First-principles data

TlCuZn12S14 (#146); r2SCANh; magnetic moment: 0.00 μB/atom